Simulation summary

Ni12MoGe3 in No. 123 by DFT-r2SCAN → ε1 at 633 nm -12, ε″(633 nm) 31
monoclinic copper germanium sulphide, ε_[001] = +1.6%, uniaxial by PET-MAD-S 1.6 (machine-learned potential) → lowest zone-center optical phonon frequency (negative if imaginary) 63.79 cm^-1
Ba2CaH6 in P-3m1 by DFT-r2SCAN → electron occupation of the 5p subshell per barium atom 6.0, occupied Ba 5p band centre relative to the VBM -12.46 eV, electron occupation of the 1s subshell per hydrogen atom 1.6, occupied H 1s band centre relative to the VBM -1.89 eV
SnGeI4 in P2/m by r²SCAN+rVV10 → conduction-band effective mass along c 0.25 m_0, electron effective mass along b 0.26 m_0, electron effective mass along the a axis 1.5 m_0
Sn2AgCuSc2 in No. 156 by DFT-HSE06 → theoretical bandgap 0.0 eV
Nb3ZrN4(10-10) slab in No. 187 by DFT-r2SCAN → E_surf 2.5 J m-2
SnPbPt2 in No. 187 by DFT-r2SCAN → B0 127 GPa
V4CN in No. 14 by DFT-r2SCAN → mean atoms-in-molecules (AIM) charge on V 0.93 e, mean atoms-in-molecules (AIM) charge on C -1.95 e, mean atoms-in-molecules (AIM) charge on N -1.78 e